Simulation summary

Compound & Symmetry & Functional & Effective electron mass at 2° to the a direction [m_0] & Electron effective mass m$_e$* at 2° from the (001) normal [m_0] & b-axis electron effective mass [m_0] \\
\hline
InGa7N8 & Cm & DFT-r2SCAN & 0.16 & 0.18 & 0.18 \\